CuPtCd4 (P4/mmm) by HISS -> cell volume V (Z = 1) 127.7 Å³
rock-salt RbBr (Fm-3m) by r²SCAN+D4 -> unit cell volume (Z = 4) 328.5 Å³, volume per atom 41.07 Å³